Computed values

According to DFT (PBEsol), orthorhombic AgCd2AlTe4 (silver cadmium aluminum telluride) [No. 38] has a cell volume V (Z = 4) of 1026 Å³. At the r²SCAN+rVV10 level, Tl2YBiSe4 [C2/c] shows a unit cell volume (Z = 4) of 930.6 Å³. At the DFT (r2SCAN) level, tetragonal Hf2Ge (hafnium germanide) [No. 140] shows a unit-cell volume of 230.4 Å³ and a number of atoms in the cell of 12. At the DFT (LDA) level, tetragonal NaO2STa [No. 123] shows a volume of the unit cell of 74.65 Å³ and a number of formula units Z of 1. At the optB88-vdW level, trigonal Ga6P5Sb [No. 156] shows a unit cell volume of 270.7 Å³ and a number of atoms in the cell of 12. According to r²SCAN+rVV10, Pd3In [P63/mmc] has a volume of the conventional unit cell of 126.2 Å³ and a number of atoms in the cell of 8. At the DFT (r2SCAN) level, monoclinic Cd3ZnSe4 (cadmium zinc selenide) [No. 6] shows a unit cell volume of 218.1 Å³, a number of formula units Z of 1 and a volume per atom of 27.27 Å³. According to r²SCAN+D3(BJ), monoclinic Ga3In5Se6Te2 [No. 8] has a cell volume V of 936.9 Å³ and a number of atoms in the cell of 32. At the r²SCAN+rVV10 level, rhombohedral Cd3S3TeZn [No. 160] shows a cell volume (hexagonal axes) of 615.3 Å³ and a number of atoms in the cell of 24. According to DFT (LDA), Y2Se2Te [I-4m2] has a unit cell volume of 318.7 Å³ and a number of atoms in the cell of 10. According to rMS-RPBEl, orthorhombic ZrTiVO (zirconium titanium vanadium oxide) [No. 71] has a unit cell volume (16 atoms) of 226.5 Å³. According to SevenNet-0 (machine-learned potential), monoclinic CdGe2N4Zn [No. 7] has a volume of the unit cell of 202.6 Å³, a number of formula units Z of 2 and a volume per atom of 12.66 Å³.